Computed values

- Cu$_2$Ge$_2$Te$_3$ in R$\bar{3}$m: r²SCAN total magnetization 0.00 μB per formula unit
- Se6Br4 in C2/m: r²SCAN+D4 total magnetization 0.00 μB per formula unit
- Rb2KMnF6 in I4/m: r²SCAN+U (remark: the magnetic order is undecided) total magnetization 4.0 μB per formula unit
- GdHg$_2$ in P6/mmm: r²SCAN+rVV10 (remark: the magnetic order is undecided) total magnetization 7.6 μB per formula unit
- Pd2Ag7 in P-31m: r²SCAN+rVV10 total magnetization 0.00 μB per formula unit
- Cr$_2$AgTe$_4$ in Fd$\bar{3}$m: vdW-DF-cx total magnetization 5.46 μB per formula unit
- Ca$_3$Al$_4$Si$_6$ in P$\bar{3}$m1: r²SCAN total magnetization 0.00 μB per formula unit
- L21 Pd$_2$MnAl: r²SCAN (remark: the magnetic order is undecided) total magnetization 4.37 μB per formula unit
- NaLuF$_4$ in R$\bar{3}$m: r²SCAN total magnetization 0.00 μB per formula unit
- ReAlGe in I4mm: r²SCAN total magnetization 0.00 μB per formula unit
- Nb$_4$C$_3$Bi$_2$ in P$\bar{3}$m1: r²SCAN total magnetization 0.00 μB per formula unit
- Fe6GaGe in P4/mmm: r²SCAN total magnetization 14.79 μB per formula unit